DFT results

At the DFT-r2SCAN level, InTaS₂ (space group P-6m2, no. 187) shows a conventional cell volume (Z = 1) of 83.68 Å³ and a volume per atom of 20.92 Å³.
At the r2SCAN+rVV10 level, HfFe₄Au (space group F-43m, no. 216) shows a unit cell volume (24 atoms) of 330.8 Å³.
According to LDA+SOC, K₂LiIrH₆ (space group P-3m1, no. 164) has a volume of the unit cell (Z = 1) of 129.6 Å³ and a volume per atom of 12.96 Å³.
At the DFT-r2SCAN level, Ti₂AgSi (space group P4/mmm, no. 123) shows a unit-cell volume (Z = 1) of 61.72 Å³.
At the DFT-PBE level, LiTl₂TaS₄ (space group Ama2, no. 40) shows a volume of the unit cell (32 atoms) of 861.4 Å³.
According to revTPSS, PbHSeBr (space group P63mc) has a unit cell volume of 226.9 Å³ and a number of formula units Z of 2.
At the DFT-r2SCAN level, ScCo₂B₂ (space group I4/mmm, no. 139) shows a volume of the conventional unit cell of 101.0 Å³, a number of formula units Z of 2 and a volume per atom of 10.10 Å³.
At the DFT-r2SCAN level, Ca2Cu2Ga (space group Immm) shows a unit-cell volume (10 atoms) of 205.0 Å³.
According to DFT-r2SCAN, Sr7Ca2O9 (space group P2/m) has a conventional cell volume (Z = 2) of 603.7 Å³ and a volume per atom of 16.77 Å³.
At the PET-OMAD-S (machine-learned potential) level, ScPtSn (space group P-62m, no. 189) shows a conventional cell volume of 171.6 Å³ and a number of formula units Z of 3.
At the rigid-ion Morse (force field) level, GeSiO₄ (space group P2₁2₁2, no. 18) shows a cell volume V of 106.3 Å³ and a number of formula units Z of 2.
According to DFT-r2SCAN, BaHf₄O₉ (space group Pmmn, no. 59) has a unit cell volume of 416.6 Å³ and a number of formula units Z of 2.
According to DFT-PBEsol, B2 YRh (space group Pm-3m) has a volume of the conventional unit cell (Z = 1) of 38.73 Å³ and a volume per atom of 19.36 Å³.
At the MACE-MPA-0 (machine-learned potential) level, Sc₄S (space group R-3m, no. 166) shows a conventional cell volume (hexagonal axes, 15 atoms) of 338.7 Å³.
At the DFT-r2SCAN level, wurtz-stannite Cu₂CdSiS₄ shows a unit-cell volume of 305.8 Å³, a number of atoms in the cell of 16 and a volume per atom of 19.11 Å³.
According to DFT-r2SCAN, Al32AsN31 (space group P-43m) has a unit cell volume of 686.1 Å³ and a number of formula units Z of 1.
At the vdW-DF-cx level, Mg₄In₂AsPN₈ (space group Pm, no. 6) shows a volume of the conventional unit cell (Z = 1) of 204.5 Å³.
At the DFT-r2SCAN level, CuAsTe2 (space group R-3m) shows a volume of the conventional unit cell (hexagonal axes, Z = 3) of 276.7 Å³.
At the DFT (LDA) level, α-TiPt shows a conventional cell volume (4 atoms) of 59.08 Å³.
According to DFT-r2SCAN, Li₈SF₆ (space group R-3, no. 148) has a volume of the unit cell (hexagonal axes, 45 atoms) of 473.2 Å³.
According to PET-MAD-S 1.6 (machine-learned potential), Zn4S3Se (space group I4/mmm) has a unit-cell volume (16 atoms) of 269.3 Å³.
At the DFT-r2SCAN level, Ta₂O₅ (space group Pmmn, no. 59) shows a conventional cell volume (14 atoms) of 193.4 Å³.
At the DFT-HSE06 level, CuZnGeO4 (space group Imma) shows a volume of the conventional unit cell (28 atoms) of 290.1 Å³.
At the HSEsol level, Ba₂P₂S₆ (space group P2₁/c, no. 14) shows a unit cell volume of 506.6 Å³ and a number of formula units Z of 2.